1. zinc-blende ZnTe, Mo atom occupying a Zn lattice site, 1/16 substitution: DD-r2SCANH calculated widest gap in the density of states around EF 1.663 eV, calculated occupied-unoccupied gap 1.663 eV; vs expt.: undoped ZnTe (zincblende, F-43m): band gap 2.28 eV (300 K)
2. Rh1 Ta1 Te4 (Pmn2_1): HSE06 hybrid DFT calculated electronic band gap 0.00 eV
3. Au2 Ni1 Sr6 (R-3): r2SCAN meta-GGA E_form -0.32 eV per atom
4. Zn2SnSiN4 (Pmn21), Ni on Sn's site: r2SCAN with HSE06 band edges (remark: further charges may be stable) number of unpaired electrons per defect of charge +1 3, number of unpaired electrons per defect of charge 0 4, number of unpaired electrons per defect of charge -1 3, number of unpaired electrons per defect of charge -2 2